Calculated properties

* Mg7Mn(O2)8 (R-3): DFT-r2SCAN (remark: the magnetic order is undecided) net moment 5.00 μB per formula unit
* orthorhombic Co1 Ge1 La2 (Pmmn, No. 59): DFT-r2SCAN net moment 0.00 μB/formula unit
* monoclinic Ba1 Ga2 Ge1 Te5 (P21, No. 4): DFT-r2SCAN net moment per formula unit 0.00 μB
* triclinic O6 Si1 Ti3 (P-1, No. 2): r2SCAN+U total spin moment 0.00 μB/formula unit
* monoclinic Co5 Fe8 Ni3 (P2/m, No. 10): DFT-PBEsol (remark: another spin order may be lower) total spin moment per formula unit 32.69 μB
* rhombohedral Cs1 S2 Y1 (R-3m, No. 166): DFT-r2SCAN net moment 0.00 μB per formula unit
* trigonal Pd9 Ta2 V1 (P-3m1, No. 164): DFT-PBEsol (remark: another spin order may be lower) net moment 3.02 μB/formula unit
* TaO2(OH) (Ima2): r2SCAN+D4 magnetic moment 0.00 μB/formula unit